| formula | symmetry | functional | conventional cell volume [Å³] | number of formula units Z | volume per atom [Å³] |
|---|---|---|---|---|---|
| CsKRb2Mg4As4 | #107 | PBEsol | 679.0 | 2 | 28.29 |